crystal; space group; functional; calculated direct band gap [eV]
CsTlPo2; I4/mcm; r²SCAN+rVV10; 0.64
tetragonal K2ZnGeS4; P4_2/nnm, no. 134; hybrid DFT (HSE06); 2.81
monoclinic AgRuF4; P2_1/c, no. 14; DFT (r2SCAN); 0.80
hexagonal Cd(OH)Cl; P6_3mc, no. 186; r²SCAN+rVV10; 3.09